DFT results

We ran HSE06 on PbMn7O12 [Im-3] and found that its calculated bandgap E$_g$ for a single spin orientation is 3.96 eV.
We ran HSE06 on Cs$_2$Co$_3$CrF$_{12}$ [R$\bar{3}$m] and found that its calculated bandgap E$_g$ for a single spin orientation is 6.47 eV.
We ran HSE06 on Mn$_2$AuS$_4$ [Fd$\bar{3}$m] and found that its calculated bandgap E$_g$ for a single spin orientation is 1.20 eV.
When Cs$_9$Fe$_2$O$_8$ [C2/c] is calculated with HSE06, the calculated bandgap E$_g$ for a single spin orientation is 3.31 eV.